PBEsol+DMFT gives Ni<sub>3</sub>S (C2/m, no. 12) (under 5 GPa pressure) an electronic specific-heat coefficient γ of 14.324 mJ/(mol K²). r2SCAN predicts that La<sub>8</sub>Rh<sub>2</sub>IrPt (P2/m, no. 10) has an energy above hull (E<sub>hull</sub>) of 41 meV atom⁻¹, an E<sub>coh</sub> per atom of 5.26 eV/atom, a D(E<sub>F</sub>) of 0.91 per eV per atom, a Sommerfeld constant without mass enhancement of 25.8 mJ/(mol K²), a crystallographic density D<sub>x</sub> of 6.98 g/cm3 and a formation energy per atom including spin-orbit coupling of -0.656 eV/atom. r2SCAN predicts that Ti<sub>4</sub>Ni<sub>3</sub>Pd (R-3m, no. 166) has an energy above hull (E<sub>hull</sub>) of 82 meV atom⁻¹, an E<sub>coh</sub> per atom of 4.96 eV/atom, a D(E<sub>F</sub>) of 1.07 per eV per atom, a Sommerfeld constant without mass enhancement of 20.08 mJ/(mol K²) and a crystallographic density D<sub>x</sub> of 7.03 g/cm3. a learned potential, harmonic, at constant volume, without any electrons' part, on a structure that the potential relaxed and DFT didn't predicts that CrSb7As24Te48 (Cm) has a lattice specific heat C<sub>v</sub> at 298 K (harmonic phonons, ML potential) of 1944 J/(mol K). r2SCAN predicts that TaCuAl<sub>2</sub> (P4/mmm, no. 123) has an energy above hull (E<sub>hull</sub>) of 90 meV atom⁻¹, an E<sub>coh</sub> per atom of 5.05 eV/atom, a D(E<sub>F</sub>) of 0.24 per eV per atom, a Sommerfeld constant without mass enhancement of 2.28 mJ/(mol K²), a crystallographic density D<sub>x</sub> of 8.44 g/cm3 and a formation energy per atom including spin-orbit coupling of -0.283 eV/atom. r2SCAN predicts that AuTaS<sub>2</sub> (P6<sub>3</sub>/mmc, no. 194) has an energy above hull (E<sub>hull</sub>) of 0.0 meV atom⁻¹, an E<sub>coh</sub> per atom of 5.22 eV/atom, a D(E<sub>F</sub>) of 0.09 per eV per atom, a Sommerfeld constant without mass enhancement of 0.84 mJ/(mol K²), a crystallographic density D<sub>x</sub> of 9.89 g/cm3 and a formation energy per atom including spin-orbit coupling of -0.888 eV/atom. r2SCAN predicts that Ni<sub>3</sub>Cu<sub>3</sub>Zn<sub>2</sub> (Pmmm, no. 47) has an energy above hull (E<sub>hull</sub>) of 14 meV atom⁻¹, an E<sub>coh</sub> per atom of 3.69 eV/atom, a D(E<sub>F</sub>) of 0.39 per eV per atom, a Sommerfeld constant without mass enhancement of 7.28 mJ/(mol K²) and a crystallographic density D<sub>x</sub> of 9.09 g/cm3. r2SCAN gives LaAu<sub>2</sub>Ga<sub>3</sub> (P6/mmm, no. 191) an energy above hull (E<sub>hull</sub>) of 104 meV atom⁻¹, an E<sub>coh</sub> per atom of 3.78 eV/atom, a D(E<sub>F</sub>) of 0.30 per eV per atom, a Sommerfeld constant without mass enhancement of 4.26 mJ/(mol K²), a crystallographic density D<sub>x</sub> of 10.36 g/cm3 and a formation energy per atom including spin-orbit coupling of -0.577 eV/atom. PBEsol gives CaAuP (P63/mmc) a S_298.15 of 109.80 J/(mol K). r2SCAN+rVV10 predicts that PtTi<sub>2</sub>Se<sub>6</sub> (C2/m, no. 12) has an energy above hull (E<sub>hull</sub>) of 48 meV atom⁻¹, an E<sub>coh</sub> per atom of 4.54 eV/atom, a D(E<sub>F</sub>) of 0.05 per eV per atom, a Sommerfeld constant without mass enhancement of 1.08 mJ/(mol K²), a crystallographic density D<sub>x</sub> of 6.23 g/cm3 and a formation energy per atom including spin-orbit coupling of -0.965 eV/atom. r2SCAN gives Sc<sub>4</sub>P<sub>3</sub> (R-3m, no. 166) an energy above hull (E<sub>hull</sub>) of 72 meV atom⁻¹, an E<sub>coh</sub> per atom of 5.18 eV/atom, a D(E<sub>F</sub>) of 0.31 per eV per atom, a Sommerfeld constant without mass enhancement of 5.11 mJ/(mol K²) and a crystallographic density D<sub>x</sub> of 3.19 g/cm3. r2SCAN predicts that CuAl co-doped with Pd (3 of 10 Cu sites) and Sb (2 of 10 Al sites) (remark: it fails the test of stability) has a volume change relative to the constituent elements of -3.87 %, a formation enthalpy ΔH<sub>f</sub> of -0.3084 eV/atom and an E(compound) − E(competing phases) of 0.1390 eV/atom. r2SCAN predicts that MgZn5Ga8 (I-4) has an energy above hull (E<sub>hull</sub>) of 67 meV atom⁻¹, an E<sub>coh</sub> per atom of 2.24 eV/atom, a D(E<sub>F</sub>) of 0.15 per eV per atom, a Sommerfeld constant without mass enhancement of 4.9 mJ/(mol K²) and a crystallographic density D<sub>x</sub> of 6.16 g/cm3. PBEsol+DMFT predicts that Sc<sub>3</sub>Ru<sub>2</sub>Fe (P4/mmm, no. 123) has an electronic specific-heat coefficient γ of 44.106 mJ/(mol K²). r2SCAN+rVV10 gives BaAsSe<sub>3</sub> (P2<sub>1</sub>/c, no. 14) a S<sub>vib</sub> at 50 K of 38.5 J/(mol K), a S<sub>vib</sub> at 100 K of 91.0 J/(mol K), a S<sub>vib</sub> at 200 K of 162.5 J/(mol K), a S<sub>vib</sub> at 298 K of 209.0 J/(mol K), a S<sub>vib</sub> at 600 K of 294.0 J/(mol K) and a S<sub>vib</sub> at 1000 K of 357.5 J/(mol K). PET-OMat, harmonic, at constant volume, on a structure that the potential relaxed and DFT didn't predicts that LiGdHfO4 (Pnma) has a lattice specific heat C<sub>v</sub> at 298 K (harmonic phonons, ML potential) of 137.9 J/(mol K). r2SCAN gives YPt2Si2 (I4/mmm) an energy above hull (E<sub>hull</sub>) of 73 meV atom⁻¹, an E<sub>coh</sub> per atom of 6.06 eV/atom, a D(E<sub>F</sub>) of 0.54 per eV per atom, a Sommerfeld constant without mass enhancement of 6.35 mJ/(mol K²), a crystallographic density D<sub>x</sub> of 10.39 g/cm3 and a formation energy per atom including spin-orbit coupling of -1.077 eV/atom. r2SCAN predicts that Cr<sub>2</sub>CoIr (Pmm2, no. 25) has an energy above hull (E<sub>hull</sub>) of 139 meV atom⁻¹, an E<sub>coh</sub> per atom of 4.69 eV/atom, a D(E<sub>F</sub>) of 0.67 per eV per atom, a Sommerfeld constant without mass enhancement of 6.36 mJ/(mol K²), a crystallographic density D<sub>x</sub> of 11.48 g/cm3 and a formation energy per atom including spin-orbit coupling of 0.012 eV/atom. PBEsol+DMFT predicts that TiWAl10 (P312) (+1% biaxial strain in the (0001) plane) has an electronic specific-heat coefficient γ of 17.75 mJ/(mol K²). r2SCAN predicts that Cu<sub>3</sub>AsSe<sub>2</sub>S<sub>2</sub> (Fmm2, no. 42) has an energy above hull (E<sub>hull</sub>) of 28 meV atom⁻¹, an E<sub>coh</sub> per atom of 3.42 eV/atom, a D(E<sub>F</sub>) of 0.15 per eV per atom, a Sommerfeld constant without mass enhancement of 2.88 mJ/(mol K²) and a crystallographic density D<sub>x</sub> of 5.13 g/cm3. r2SCAN gives NbV2Ru3 (P4/mmm) an E<sub>coh</sub> per atom of 6.10 eV/atom, a D(E<sub>F</sub>) of 0.70 per eV per atom, a Sommerfeld constant without mass enhancement of 9.90 mJ/(mol K²) and a crystallographic density D<sub>x</sub> of 9.69 g/cm3. r2SCAN predicts that PdPtGe (P-62m, no. 189) has an energy above hull (E<sub>hull</sub>) of 0.0 meV atom⁻¹, an E<sub>coh</sub> per atom of 5.05 eV/atom, a D(E<sub>F</sub>) of 0.19 per eV per atom, a Sommerfeld constant without mass enhancement of 1.35 mJ/(mol K²), a crystallographic density D<sub>x</sub> of 13.5 g/cm3 and a formation energy per atom including spin-orbit coupling of -0.472 eV/atom. r2SCAN predicts that HfZrSn (P4/nmm, no. 129) has an energy above hull (E<sub>hull</sub>) of 47 meV atom⁻¹, an E<sub>coh</sub> per atom of 5.56 eV/atom, a D(E<sub>F</sub>) of 0.67 per eV per atom, a Sommerfeld constant without mass enhancement of 4.74 mJ/(mol K²), a crystallographic density D<sub>x</sub> of 9.46 g/cm3 and a formation energy per atom including spin-orbit coupling of -0.454 eV/atom. PBEsol+DMFT gives NiAs-type TiSe (P63/mmc) an electronic specific-heat coefficient γ of 4.872 mJ/(mol K²). r2SCAN gives amorphous Fe<sub>0.5</sub>Cr<sub>0.35</sub>B<sub>0.15</sub> alloy (remark: a learned potential made the glass) a lattice vibrational entropy at 300 K of 3.16 k_B per atom and a zero-point energy (ZPE) of 45.4 meV atom⁻¹. r2SCAN predicts that Sc<sub>2</sub>Mn<sub>4</sub>Al<sub>3</sub>C<sub>3</sub> (C2/c, no. 15) has an energy above hull (E<sub>hull</sub>) of 11 meV atom⁻¹, an E<sub>coh</sub> per atom of 4.95 eV/atom, a D(E<sub>F</sub>) of 0.37 per eV per atom, a Sommerfeld constant without mass enhancement of 10.4 mJ/(mol K²) and a crystallographic density D<sub>x</sub> of 4.72 g/cm3. r2SCAN predicts that La<sub>4</sub>RhGa<sub>12</sub> (Im-3m, no. 229) has an energy above hull (E<sub>hull</sub>) of 97 meV atom⁻¹, an E<sub>coh</sub> per atom of 3.88 eV/atom, a D(E<sub>F</sub>) of 0.37 per eV per atom, a Sommerfeld constant without mass enhancement of 14.8 mJ/(mol K²) and a crystallographic density D<sub>x</sub> of 7.10 g/cm3. PET-OMAD-S (machine-learned potential) gives RbLaO<sub>2</sub> (R-3m, no. 166) a softest optical mode frequency at q = 0 (negative if unstable) of 74.33 cm^-1, a linear CTE α<sub>avg</sub> (300 K) of 6.076 ppm/K, an in-plane (⊥ c) coefficient of linear thermal expansion at 300 K of -1.405 ppm/K, a c-axis coefficient of thermal expansion (CTE) at 300 K of 21.04 ppm/K, a mode-averaged Grüneisen parameter at T = 300 K of 0.796 and a C<sub>p</sub> at 300 K of 92.76 J/(mol K). r2SCAN predicts that Hf5Si3N (P63/mcm) has an energy above hull (E<sub>hull</sub>) of 0.0 meV atom⁻¹, an E<sub>coh</sub> per atom of 6.72 eV/atom, a D(E<sub>F</sub>) of 0.30 per eV per atom, a Sommerfeld constant without mass enhancement of 6.39 mJ/(mol K²), a crystallographic density D<sub>x</sub> of 11.3 g/cm3 and a formation energy per atom including spin-orbit coupling of -1.102 eV/atom. r2SCAN predicts that BaSr<sub>5</sub>Zn<sub>6</sub> (Cmmm, no. 65) has an energy above hull (E<sub>hull</sub>) of 42 meV atom⁻¹, an E<sub>coh</sub> per atom of 1.81 eV/atom, a D(E<sub>F</sub>) of 0.65 per eV per atom, a Sommerfeld constant without mass enhancement of 18.4 mJ/(mol K²) and a crystallographic density D<sub>x</sub> of 4.45 g/cm3. r2SCAN gives EuCdP<sub>2</sub>O<sub>7</sub> (P-1, no. 2) an energy above hull (E<sub>hull</sub>) of 1 meV atom⁻¹, an E<sub>coh</sub> per atom of 5.27 eV/atom, a D(E<sub>F</sub>) of 0.19 per eV per atom, a Sommerfeld constant without mass enhancement of 5.0 mJ/(mol K²) and a crystallographic density D<sub>x</sub> of 5.15 g/cm3. r2SCAN, harmonic predicts that ZnAl<sub>2</sub>GeN<sub>4</sub> (Pmn2<sub>1</sub>, no. 31) has an edge wavenumber ratio ν<sub>high</sub>/ν<sub>low</sub> for the first gap in the r2SCAN lattice vibration spectrum (1 in the absence of a gap) of 1.05, a DFT-r2SCAN zero point energy of 88.1 meV atom⁻¹ and a vibrational entropy S<sub>vib</sub> at 298 K (r2SCAN) of 106.4 J/(mol K).